Simulation summary

| formula | symmetry | theory | remark | result |
|---|---|---|---|---|
| ZrN | P63/mmc | PBE | - | volume of the conventional unit cell 48.50 Å³; number of atoms in the cell 4 |
| Ba2SrZr3O9 | Cmmm | MACE-MPA-0 (machine-learned potential) | - | volume of the conventional unit cell 456.1 Å³; number of atoms in the cell 30; volume per atom 15.21 Å³ |
| In2SbSe5 | P3m1 | r2SCAN+rVV10 | - | volume of the conventional unit cell (Z = 6) 1269 Å³ |
| Ba2MnTeO6 | Fm-3m | r2SCAN | - | volume of the conventional unit cell 554.8 Å³; number of formula units Z 4 |
| NbMo2VS8 | P-6m2 | PBE+D3(BJ) | - | volume of the conventional unit cell (12 atoms) 208.7 Å³ |
| MgPb3TeS2Se | P1 | MACE-MPA-0 (machine-learned potential) | - | volume of the conventional unit cell 457.2 Å³; number of atoms in the cell 16 |
| AlB2-type NbB2 | P6/mmm | r2SCAN | - | volume of the conventional unit cell 27.69 Å³; number of formula units Z 1 |
| Mn2FeO6 | P2 | r2SCAN+U | - | volume of the conventional unit cell (18 atoms) 179.5 Å³; volume per atom 9.970 Å³ |
| TiBiFe2O6 | R3 | CHGNet 0.3.0 (machine-learned potential) | - | volume of the conventional unit cell (hexagonal axes, 30 atoms) 364.2 Å³ |
| K2CuCl2F2 | Cmce | r2SCAN+rVV10 | - | volume of the conventional unit cell 544.0 Å³; number of formula units Z 4 |
| Ba2YNbO6 | Fm-3m | PBEsol | - | volume of the conventional unit cell (Z = 4) 596.5 Å³; volume per atom 14.91 Å³ |
| AuCuSn2 | P-3m1 | RPBE | - | volume of the conventional unit cell 267.8 Å³; number of atoms in the cell 12 |
| HgScHf2N2 | P-3m1 | r2SCAN | - | volume of the conventional unit cell 88.86 Å³; number of atoms in the cell 6; volume per atom 14.81 Å³ |
| Zr2CoNi5 | Amm2 | r2SCAN | - | volume of the conventional unit cell 206.6 Å³; number of atoms in the cell 16 |
| ordered ZnS0.75Se0.25 | R3m | PBE | - | volume of the conventional unit cell (hexagonal axes) 504.4 Å³; number of atoms in the cell 24; volume per atom 21.01 Å³ |
| Zn7STe6 | I-4m2 | PBEsol | - | volume of the conventional unit cell (28 atoms) 744.0 Å³; volume per atom 26.57 Å³ |
| GdPd6As4 | P-6m2 | PBE+U | - | volume of the conventional unit cell (11 atoms) 191.1 Å³ |
| CdCuO2 | I-42d | PBEsol | - | volume of the conventional unit cell (Z = 4) 216.2 Å³ |
| ordered Mg0.5Cd0.5O | R-3m | r2SCAN | - | volume of the conventional unit cell (hexagonal axes) 134.5 Å³; number of atoms in the cell 12; volume per atom 11.21 Å³ |
| LaPdGa | P-6m2 | PET-OMAD-S (machine-learned potential) | doubtful: it relaxed to a cell whose proportions differ from the given one's by over 8% | volume of the conventional unit cell 64.99 Å³; number of atoms in the cell 3 |
| CsRbSnCl6 | F-43m | PBE | - | volume of the conventional unit cell 1184 Å³; number of formula units Z 4; volume per atom 32.88 Å³ |
| In2CoSn | P3m1 | SevenNet-l3i5 (machine-learned potential) | - | volume of the conventional unit cell 87.06 Å³; number of formula units Z 1 |
| A15 Mo3Si | - | optB86b-vdW | - | volume of the conventional unit cell 116.8 Å³; number of formula units Z 2; volume per atom 14.60 Å³ |
| Pd3Cu3Sn2 | R-3m | MACE-MPA-0 (machine-learned potential) | - | volume of the conventional unit cell (hexagonal axes) 372.2 Å³; number of formula units Z 3 |
| Bi2TiO5 | P21 | r2SCAN | - | volume of the conventional unit cell (Z = 6) 663.8 Å³ |
| C8H20N6S2 | Cc | r2SCAN+rVV10 | - | volume of the conventional unit cell 1292 Å³; number of atoms in the cell 144 |
| AsAlN2 | P3m1 | PET-OMat-S (machine-learned potential) | - | volume of the conventional unit cell 58.68 Å³; number of atoms in the cell 4; volume per atom 14.67 Å³ |
| YRhO3 | Pnma | r2SCAN | - | volume of the conventional unit cell (20 atoms) 228.2 Å³; volume per atom 11.41 Å³ |
| Tl2MnSiSe4 | I-42m | r2SCAN+rVV10 | - | volume of the conventional unit cell (Z = 2) 415.0 Å³ |
| Ho2MgSe4 spinel | - | r2SCAN+rVV10 | - | volume of the conventional unit cell (Z = 8) 1530 Å³ |
| InS9 | P-3 | HSE06 | - | volume of the conventional unit cell (Z = 2) 603.6 Å³ |
| TiCo6Al6 | Immm | PBEsol | - | volume of the conventional unit cell (26 atoms) 323.7 Å³ |